Al3PtMn2 (Pmmm, #47), +−+− spin arrangement | HSE06 (remark: doubtful: it includes the strain energy of another functional's geometry) | relative total energy (ferromagnetic start = 0) -140.5 meV per Mn atom